Computed values

* AgIn2AsSe2 (I-4m2), (001) surface: HSE06, as a correction to r²SCAN+rVV10 HSE06 E_vac − E_VBM at the most stable surface 5.45 eV, surface electron affinity (EA) from the HSE06 hybrid functional 4.81 eV